N2SrTi (space group P4/nmm, No. 129) | DFT (r2SCAN) | volume of the conventional unit cell: 116.7 Å³ | number of formula units Z: 2
BaISe (space group C2/m, No. 12) | r2SCAN+SOC | volume of the conventional unit cell (Z = 4): 478.0 Å³
Al5Ba20O44Ru7 (space group Pm, No. 6) | DFT (r2SCAN) | volume of the conventional unit cell (Z = 1): 1199 Å³ | volume per atom: 15.78 Å³
AlFe2Si (space group Fm-3m, No. 225) | DFT (PBEsol) | volume of the conventional unit cell (16 atoms): 170.8 Å³ | volume per atom: 10.68 Å³
AlCu3In2O6 (space group C2/m, No. 12) | DFT (PBEsol) | volume of the conventional unit cell: 295.4 Å³ | number of atoms in the cell: 24 | volume per atom: 12.31 Å³
F3Li2Na (space group Immm, No. 71) | PET-MAD-S 1.6+D3(BJ) (machine-learned potential) | volume of the conventional unit cell: 112.1 Å³ | number of formula units Z: 2
hexagonal barium vanadium trisulfide | DFT (r2SCAN) | volume of the conventional unit cell: 224.2 Å³ | number of atoms in the cell: 10
ordered Zr0.125Ti0.875Si (space group Amm2, No. 38) | PET-OMat-S (machine-learned potential) | volume of the conventional unit cell: 490.4 Å³ | number of atoms in the cell: 32
WNi3 (space group I4/mmm) | DFT (PBEsol) | volume of the conventional unit cell: 92.01 Å³ | number of atoms in the cell: 8
anatase (titanium(IV) oxide) | DFT (PBEsol) | volume of the conventional unit cell (12 atoms): 135.7 Å³ | volume per atom: 11.31 Å³
Fe3Pt2 (space group I4/mmm, No. 139) | DFT (r2SCAN) | volume of the conventional unit cell (Z = 2): 136.1 Å³
Ca2N3Sb (space group C2/m, No. 12) | DFT (r2SCAN) | volume of the conventional unit cell: 321.1 Å³ | number of formula units Z: 4
Sr3SnS (space group Pm-3m) | optB88-vdW | volume of the conventional unit cell (5 atoms): 178.7 Å³ | volume per atom: 35.74 Å³
Pd3Pt5 (space group Amm2, No. 38) | r2SCAN-L | volume of the conventional unit cell (16 atoms): 249.4 Å³
CoGeTi (space group P-62m, No. 189) | BEEF-vdW (remark: doubtful) | volume of the conventional unit cell: 124.6 Å³ | number of formula units Z: 3
Hf8Ti4Os3Ru (space group I4/mmm) | DFT (r2SCAN) | volume of the conventional unit cell: 588.1 Å³ | number of atoms in the cell: 32